CuBS1.25Se0.75 (I-42d), random alloy | r²SCAN | formation energy from the elements -0.34 eV per atom
rhombohedral CrLiO$_3$ (R3c), double counting: following, bands: pbesol, kelvin: 600 | PBEsol+DMFT at 600 K, paramagnetic | paramagnetic DMFT band gap 0.0 eV | mass enhancement m*/m from DFT+DMFT 1.68 | DMFT Sommerfeld coefficient C$_{el}$/T per formula unit 23.7 mJ/(mol K²) | largest screened local moment along one axis from paramagnetic DMFT 0.71 μB | largest DMFT instantaneous on-site magnetic moment (z component) 1.83 μB
rhombohedral In$_2$Ir$_3$S$_2$ (R$\bar{3}$m) | r²SCAN | formation energy from the elements -0.40 eV per atom
hexagonal SnMn$_3$O$_8$ (P6$_3$mc), at 600 K | r2SCAN+U | phonon frequency at 50% of cumulative κ$_{lat}$ (grain size 100 nm) 94 cm⁻¹ | phonon frequency at 90% of cumulative κ$_{lat}$ (grain size 100 nm) 274 cm⁻¹
orthorhombic Au$_5$Pd$_3$ (Cmmm) | r²SCAN | mass density 16.42 g/cm^3 | decomposition energy (negative if stable) 10 meV per atom | cohesive energy (E$_{coh}$) 3.77 eV per atom | DOS at the Fermi level 0.33 per eV per atom
P63/mmc InSe(0001) on C2/m BiSe2(10-1) | r2SCAN+rVV10 | work of separation 0.20 J/m^2 | d$_{min}$ (film–substrate) 3.10 Å | dipole-induced potential shift at the interface -0.34 eV
Hf2PdNi3Al2 (P3m1), neutral Ni-on-Al antisite (next to 6 Ni), 32-atom cell | r²SCAN | mean outward displacement of first-shell atoms from the defect site -0.001 Å | maximum atomic displacement in the host lattice 0.100 Å
orthorhombic FeGeO$_3$ (Cmcm) | vdW-DF-cx | total magnetic moment per atom 0.80 μB/atom
monoclinic CuYSe$_2$ (P2$_1$/c) | r²SCAN | electron density-of-states effective mass 0.41 m_0 | effective conduction band density of states (300 K) 6.5e+18 cm^-3 | gap to the next-higher conduction band 0.96 eV | m$_h$* 0.61 m_0 | valence-band density-of-states effective mass 0.85 m_0 | valence band effective density of states N$_v$ at 300 K 2e+19 cm^-3
rhombohedral MgS (R3m), electron carriers | r2SCAN with spin–orbit coupling | maximum S²σ/τ at 600 K 13 ×10¹⁰ W/(m K² s) | maximum S²σ/τ at 900 K 23 ×10¹⁰ W/(m K² s)
rhombohedral AlAg$_2$NaCl$_6$ (R3), +2.4% biaxial strain in the (10-10) plane | ωB97X | theoretical energy gap 9.17 eV
3R-TaS2 (R3m), -3% uniaxial strain along [0001] | r2SCAN+D3(BJ) | wavenumber of the lowest-lying optical phonon at the Brillouin zone centre (negative if imaginary) 235.4 cm⁻¹
trigonal Ir$_2$NiF$_9$ (P321) | r²SCAN | mean atomic spin moment of nickel including its induced spin density 1 μB
Pd3Nb2S8 (P-3m1) | rVV10 (remark: without LO-TO splitting) | highest optical phonon frequency at Γ 477 cm⁻¹
orthorhombic Bi$_2$LuNaCs$_2$ (Ibam) | r2SCAN+rVV10 | hole mass parallel to the c-axis 0.60 m_0 | hole effective mass along the a axis 1.0 m_0 | m$_h$* (∥ b) 38 m_0
hexagonal CoTiSi (P$\bar{6}$2m), +1.2% uniaxial strain along [11-20] | PET-MAD-S 1.6 (machine-learned potential) | ΔE vs. the undeformed cell 1.109 meV per atom | uniaxial stress σ (positive in tension) 2.409 GPa